wurtz-kesterite Ag2ZnSiS4, interstitial H atom (H_{i}), growth conditions giving the lowest defect formation energy
functional: r2SCAN with HSE06 band edges
defect formation energy of the +1 charge state for E_F at the valence band edge: 0.07 eV
defect formation energy of the 0 charge state for E_F at the valence band edge: 2.78 eV
defect formation energy of the -1 charge state for E_F at the valence band edge: 3.82 eV

LuPaZrO6 [C2/c, #15]
functional: HSE
computed direct gap E_g^dir: 4.97 eV
mass density: 9.03 g/cm^3
formation energy ΔE_cp relative to the most competing phases: 24 meV atom⁻¹